Crystal  Space group  Functional  V/N [Å³/atom]
pyrochlore Pb2Ta2O7  Fd-3m  r2SCAN+rVV10  14